DFT results

Crystal	Symmetry	System	Functional	Electron effective mass [m0]
Cs$_{2}$NbSe$_{2}$S	C2/m	-	r2SCAN+rVV10	1.70
orthorhombic indium tungstate	-	-	r2SCAN meta-GGA	7.40
MgCd3SeTeS2	Amm2	-	DFT-LDA	0.10
Tl2MnF6	Fm-3m	-	r2SCAN+U	4.70
Ca3Co(SeO3)4	I41/a	-	r2SCAN+U	14.00
Cs$_{3}$NaMg$_{2}$Pb$_{2}$	Pm	-	r2SCAN meta-GGA	0.21
CaCu$_{3}$O$_{4}$	Pm$\bar{3}$n	-	r2SCAN meta-GGA	1.80
C$_{10}$H$_{4}$F$_{2}$O$_{2}$S	Pnma	-	DFT-LDA	3.13
Ca6As2PBr3	C2/m	-	r2SCAN+rVV10	0.47
ScSbSe$_{3}$	-	sheet, +1.6% biaxial strain in its plane	DFT-LDA	0.19
lithium metaborate	P2$_{1}$/c	-	r2SCAN meta-GGA	0.63
SrHgTc$_{2}$O$_{8}$	P$\bar{3}$m1	-	r2SCAN+rVV10	2.00